Simulation summary

With LDA, we obtain for Bi2InGaO6 in P-6m2 a conventional cell volume (10 atoms) of 141.6 Å³.
With PBEsol, we obtain for CdMnSSe in Pmm2 a conventional cell volume (8 atoms) of 196.3 Å³.
With r2SCAN+rVV10, we obtain for Fr2PtS2 in Immm a conventional cell volume of 296.7 Å³ and a number of formula units Z of 2.
With r2SCAN+rVV10, we obtain for AsPSe3 in P21/c a conventional cell volume (Z = 4) of 516.0 Å³.
Calculations on CdZnO2 in Cm with PET-MAD-S 1.6+D3(BJ) (machine-learned potential) yield a conventional cell volume of 109.9 Å³, a number of formula units Z of 2 and a volume per atom of 13.74 Å³.
With PBEsol, we obtain for Cr3WSi8 in C222 a conventional cell volume of 289.7 Å³, a number of formula units Z of 2 and a volume per atom of 12.07 Å³.
With WC, we obtain for Be2Cd2S3Se in P3m1 a conventional cell volume of 158.3 Å³ and a number of atoms in the cell of 8.
Calculations on NbW3O8 in Pmmm with r2SCAN+U yield a conventional cell volume of 141.2 Å³ and a number of formula units Z of 1.
With SOGGA11, we obtain for MgTiPtCu in F-43m a conventional cell volume of 250.2 Å³ and a number of atoms in the cell of 16.
Calculations on Nb2Mn4Si5 in Ibam with PBEsol yield a conventional cell volume (Z = 4) of 547.8 Å³.
Calculations on LuHf2TaO8 in Cmc21 with r²SCAN yield a conventional cell volume of 553.9 Å³, a number of atoms in the cell of 48 and a volume per atom of 11.54 Å³.
With r²SCAN, we obtain for AgAu4AlSn2 in Pmm2 a conventional cell volume of 156.7 Å³ and a number of formula units Z of 1.
Calculations on RbBi2 in Fd-3m with r2SCAN+rVV10 yield a conventional cell volume of 880.7 Å³ and a number of formula units Z of 8.
Calculations on HfTa3 in Cmmm with PBEsol yield a conventional cell volume (8 atoms) of 148.2 Å³.
Calculations on K2O in Pnma with optB88-vdW yield a conventional cell volume of 239.2 Å³, a number of formula units Z of 4 and a volume per atom of 19.93 Å³.
With PBEsol, we obtain for TiZr3Nb2N6 in P-6m2 a conventional cell volume of 130.6 Å³ and a number of atoms in the cell of 12.
With PBEsol, we obtain for In4Ga2PAs5 in Cm a conventional cell volume of 619.9 Å³ and a number of atoms in the cell of 24.
With MACE-MPA-0 (machine-learned potential), we obtain for Pb3Ti2ZrO9 in P4/mmm a conventional cell volume of 200.9 Å³ and a number of atoms in the cell of 15.
With HSE12s, we obtain for CaSrSi in F-43m a conventional cell volume (12 atoms) of 407.7 Å³.
With PET-OMat-S (machine-learned potential), we obtain for sphalerite-type CdSe a conventional cell volume of 239.2 Å³ and a number of formula units Z of 4.
Calculations on C6H10O6 in C2 with rVV10 yield a conventional cell volume (44 atoms) of 384.2 Å³.
Calculations on NaSiBO4 in Cc with r²SCAN yield a conventional cell volume of 288.7 Å³ and a number of formula units Z of 4.
With r2SCAN+D4, we obtain for Sc(SCN)2Cl in C2/m a conventional cell volume of 349.6 Å³ and a number of atoms in the cell of 16.
Calculations on Mg4PdAl in I422 with PBEsol yield a conventional cell volume (12 atoms) of 233.0 Å³.